First-principles data

At the r2SCAN+rVV10 level, cubic AlCuPtTi (#216) shows a formation energy of -0.77 eV per atom.

At the r2SCAN+D3 level, cubic Re2Cd2O7 (#227) shows a formation energy of -1.56 eV per atom.

According to r2SCAN+rVV10, orthorhombic Ta3SiBi2 (#64) has a formation energy of -0.14 eV per atom.

According to r2SCAN+rVV10, Fe(SCN)2 (C2/m) has a formation energy of 0.11 eV per atom.

At the vdW-DF-cx level, monoclinic B2S3 (P21/c) shows a formation energy of -0.41 eV per atom. In the lab, it shows a formation enthalpy of -252.3 kJ/mol (monoclinic, 298 K).

At the r2SCAN level, tetragonal CrHf2Si2 (#127) shows a formation energy of -0.64 eV per atom.

At the r2SCAN level, tetragonal ZrHf2Mg2 (#139) shows a formation energy of 0.04 eV per atom.

According to r2SCAN, rhombohedral K5H4F (#166) has a formation energy of -0.81 eV per atom.

At the PET-OMAD-S (machine-learned potential) level, tetragonal WTa2 (#139) shows a formation energy of -0.08 eV per atom.

At the PET-OMAD-S (machine-learned potential) level, monoclinic La4PAsSb2 (#10) shows a formation energy of -1.23 eV per atom.

At the r2SCAN+U level, cubic Ni2Tm2O7 (#227) shows a formation energy of -2.30 eV per atom.

According to r2SCAN, orthorhombic W2Sc5C7 (#65) has a formation energy of -0.58 eV per atom.